Calculated properties

CeGd$_3$O$_4$ (Amm2), at a pressure of 15 GPa by DFT-r2SCAN => D(E$_F$) 0.530 states/eV per atom, spin polarization near E$_F$ 66.46 %, maximum local spin moment 6.979 Bohr magnetons